{"formula": "NiPt", "sg": "I41/amd", "xc": "r2SCAN", "unit cell volume (8 atoms) [Å³]": 105.1, "volume per atom [Å³]": 13.14}
{"formula": "Li3In3Mo2O12", "sg": "R3, no. 146", "xc": "r2SCAN", "unit cell volume (hexagonal axes, 60 atoms) [Å³]": 667.2, "volume per atom [Å³]": 11.12}
{"formula": "Al3BN4", "sg": "P-43m, no. 215", "xc": "LDA", "unit cell volume [Å³]": 72.11, "number of formula units Z": 1, "volume per atom [Å³]": 9.014}
{"formula": "FeRuTe4", "sg": "P2/m, no. 10", "xc": "r2SCAN", "unit cell volume [Å³]": 133.2, "number of formula units Z": 1}